According to r2SCAN, IrGe₂ in Fm3̄m, cubic has a conventional cell volume (12 atoms) of 207.1 Å³ and a volume per atom of 17.26 Å³.